Calculated properties

* scheelite-type CaWO$_4$, at 300 K: r2SCAN meta-GGA median heat-carrier MFP 11 nm, median group speed of heat-conducting phonon modes 2.3 km s⁻¹, τ$_{median}$ of heat-conducting phonons 4.7 ps